NaCa3MgFeSi4O14 (P1) by r2SCAN+U → lowest optical phonon frequency ω$_{opt}$(Γ) 64 1/cm
Y3RuGa3 (C2/m) by r²SCAN → formation energy per atom -0.68 eV/atom
LiSr$_2$AtO$_6$ (#12) by HSE06 → theoretical energy gap 2.80 eV
palladium monosilicide (#129) by r²SCAN → shear modulus 60.4 GPa, Young's modulus of elasticity 162 GPa, Poisson's ratio σ 0.34, crystallographic density D$_x$ 7.86 g/cm^3, bulk modulus 161 GPa, universal elastic anisotropy index 3.9; vs experimental value: PdSi (Pnma): density = 7.69 g/cm³
Rb$_2$HfBr$_4$Cl$_2$ (#12) by r2SCAN+rVV10 → V$_{zz}$(Cl) 4.65 ×10²¹ V/m², (V$_{xx}$ − V$_{yy}$)/V$_{zz}$ at the Cl site 0.12, magnitude of C$_Q$(Cl) 9.18 MHz, highest pure quadrupole resonance frequency of chlorine 4.60 MHz
Ni-Cu-Zn compound Ni$_3$Cu$_4$Zn (#12) by r²SCAN → crystallographic density D$_x$ 9.20 g/cm^3, decomposition energy (negative if stable) 39 meV/atom, atomization energy per atom 3.90 eV/atom, DOS at the Fermi level 0.55 per eV per atom
GaGeO3 (P-31m), holes by r2SCAN with spin–orbit coupling → maximum S²σ/τ at 300 K 18 ×10¹⁰ W/(m K² s), maximum S²σ/τ at 600 K 48 ×10¹⁰ W/(m K² s), maximum S²σ/τ at 900 K 69 ×10¹⁰ W/(m K² s)
WMoIrCu (Pmm2), +2% uniaxial strain along [010] by r²SCAN → volume per atom 14.5 Å^3/atom
MgPb$_2$S$_2$Se (#156), (11$\bar{2}$0) surface, 10.1 Å film by LDA → theoretical energy gap 0.82 eV
indium hafnium fluoride (In$_3$HfF$_9$) (#9) by r²SCAN → formation energy per atom -2.94 eV/atom
Ta-W compound TaW$_7$ (#229) by r²SCAN → V$_{zz}$(Ta) 0.00 ×10²¹ V/m²
platinum tin antimonide (Pt$_6$SnSb) (#225) by PET-OMat-S (machine-learned potential) → polycrystalline P-wave velocity 3.627 km/s, polycrystalline transverse sound velocity 1.412 km/s, Debye temperature (elastic) 185.8 K
scandium platinum phosphide (ScPt$_5$P) (#123) by rMS-RPBEl → electronic density of states near the Fermi level (within about 0.2 eV) 0.195 states/eV per atom
calcium indium tantalum oxide (Ca$_2$InTaO$_6$) (#14) by r²SCAN → number of electrons in occupied 2p states per O atom 5.1, centroid of the occupied O 2p PDOS (E$_{VBM}$ = 0) -1.62 eV
vanadium telluride (V$_5$Te$_8$) (#12) by r2SCAN+rVV10 → ω$_p$ 1.17 eV, r.m.s. Fermi speed 1.84 ×10⁵ m/s, ρ$_0$ × λ 92.0 ×10⁻¹⁶ Ω m², minimum plasma energy ħω_p 1.10 eV, largest principal value of ω$_p$ 1.21 eV, electrical resistivity times electron mean free path (ρ·λ) for transport along the best axis 73.2 ×10⁻¹⁶ Ω m²
terbium osmium boride (Tb$_2$OsB$_6$) (#55) by r²SCAN → density of electronic states at ε$_F$ 0.069 per eV per atom